According to r2SCAN, Cs5KAs2 in P-6m2 has a conventional cell volume of 374.7 Å³, a number of formula units Z of 1 and a volume per atom of 46.84 Å³.
At the PBE level, HfO6Sr2Zr in P4/mmm shows a cell volume (10 atoms) of 143.6 Å³.
At the r2SCAN+rVV10 level, Cl2HgTl2 in Cmcm shows a cell volume of 567.8 Å³ and a number of formula units Z of 4.
According to BLYP, Ir7Ru in Fm-3m has a cell volume (Z = 4) of 487.3 Å³.
At the r2SCAN+rVV10 level, AgNi2PdTi8 in I4/mmm shows a unit cell volume of 368.5 Å³, a number of atoms in the cell of 24 and a volume per atom of 15.35 Å³.
At the RPBE level, rutile VO2 in P42/mnm shows a volume of the unit cell (Z = 2) of 61.13 Å³.
According to r2SCAN+rVV10, CuLaTe2 in P2_1/c has a cell volume (Z = 4) of 445.0 Å³ and a volume per atom of 27.81 Å³.
According to HSE06, BeCaHP in P4/nmm has a unit cell volume (Z = 2) of 112.3 Å³.
At the HSE06 level, Br6Na2U in Fm-3m shows a cell volume V (Z = 4) of 1287 Å³.
According to r2SCAN+rVV10, AgCl6Cu in P-1 has a volume of the unit cell (Z = 1) of 206.6 Å³.
At the r2SCAN+rVV10 level, Br6Cu5Li in P3m1 shows a cell volume of 263.8 Å³ and a number of formula units Z of 1.
At the PET-OMat-S (machine-learned potential) level, MgPb2S2Se in Imm2 shows a cell volume V of 302.3 Å³ and a number of formula units Z of 2.
According to LDA, Mg2Mn2SeTe3 in P-4m2 (remark: not the ground state) has a cell volume V of 237.6 Å³ and a number of formula units Z of 1.
According to MACE-MPA-0 (machine-learned potential), GeO6Sc2Zn in P4/mmm has a volume of the unit cell of 107.9 Å³ and a number of formula units Z of 1.
At the vdW-DF level, HNaSn in P2_1/m shows a unit cell volume (6 atoms) of 140.9 Å³ and a volume per atom of 23.49 Å³.
At the PBEsol level, Cl6InScTl2 in R3 shows a conventional cell volume (hexagonal axes) of 915.0 Å³ and a number of formula units Z of 3.
At the PBE level, CdTe4Tl2 in I-4 shows a unit cell volume (14 atoms) of 527.7 Å³.
According to HISS, AgAu2InSr2 in P1 has a volume of the unit cell (6 atoms) of 158.3 Å³.
According to r2SCAN, AcRu2Si2 in I4/mmm has a unit cell volume of 189.8 Å³ and a number of atoms in the cell of 10.
According to r2SCAN, Al2Mo3V6Zn in Immm has a volume of the conventional unit cell of 337.4 Å³, a number of formula units Z of 2 and a volume per atom of 14.06 Å³.
At the r2SCAN+rVV10 level, BeMgTe2 in I-42d shows a cell volume V of 438.9 Å³ and a number of formula units Z of 4.
According to PBEsol, BaCaCoNNa in Imma has a unit-cell volume of 430.1 Å³, a number of formula units Z of 4 and a volume per atom of 21.51 Å³.
According to PBEsol, As4B3Bi2Ga3 in P3m1 has a unit-cell volume of 246.1 Å³, a number of atoms in the cell of 12 and a volume per atom of 20.51 Å³.
According to OFR2, gamma-As2Rh2Sr has a volume of the unit cell (10 atoms) of 195.0 Å³.
At the r2SCAN level, Ca2IrSiI in R3m shows a volume of the conventional unit cell (hexagonal axes, 15 atoms) of 386.6 Å³.
At the PET-OMat-S (machine-learned potential) level, CdMoF6 in R-3 (remark: doubtful: it relaxed to a cell whose proportions differ from the given one's by over 8%) shows a conventional cell volume (hexagonal axes) of 406.1 Å³ and a number of formula units Z of 3.
At the r2SCAN level, Pb3SSe3Sn in Cm shows a unit cell volume of 455.0 Å³ and a number of formula units Z of 2.
According to LAK, FeSb in P63/mmc (remark: not the ground state; doubtful) has a volume of the conventional unit cell (Z = 2) of 81.86 Å³.
At the PET-OMat-S (machine-learned potential) level, V2Cr3 in I4/mmm shows a unit-cell volume (Z = 2) of 121.9 Å³ and a volume per atom of 12.19 Å³.
According to r2SCAN, Ir2NZr4 in Fd-3m has a conventional cell volume (Z = 16) of 1917 Å³.
At the vdW-DF3-opt2 level, ferberite (FeWO4) in P2/c shows a volume of the conventional unit cell of 131.0 Å³ and a number of atoms in the cell of 12.
At the SevenNet-l3i5 (machine-learned potential) level, Pb2ZrNbO6 in P4/mmm shows a volume of the conventional unit cell of 144.3 Å³ and a number of formula units Z of 1.